[r2SCAN] BaRh2Ga2 [I4/mmm, tetragonal]: unit cell volume (Z = 2) = 207.4 Å³
[AM05] AlAgSTe [Pmm2, orthorhombic]: unit cell volume (4 atoms) = 104.3 Å³, volume per atom = 26.08 Å³
[PBEsol] ordered Hf0.5Ti0.5O2 [I-4m2, tetragonal]: cell volume V (12 atoms) = 151.5 Å³
[r2SCAN] LaPt [Cmcm, orthorhombic]: volume of the conventional unit cell = 202.4 Å³, number of formula units Z = 4
[PET-OMat-S (machine-learned potential)] TiCoAgAl [I-4m2, tetragonal]: cell volume V = 117.4 Å³, number of formula units Z = 2
[PBEsol] CdPbAs2 [I-42d, tetragonal]: unit cell volume = 471.2 Å³, number of formula units Z = 4, volume per atom = 29.45 Å³
[HSE06] Bi2O2Se [I4/mmm, tetragonal]: volume of the unit cell (Z = 2) = 183.9 Å³
[r2SCAN] KNa4Cl5 [I4/m, tetragonal]: cell volume V = 480.0 Å³, number of formula units Z = 2